| Formula | Symmetry | Functional | Fermi-level density of states [per eV per atom] |
|---|---|---|---|
| Ti3Nb2Si4 | P21/c | DFT-r2SCAN | 0.20 |
| Ba2CaMg3 | P4/mmm | DFT-r2SCAN | 0.77 |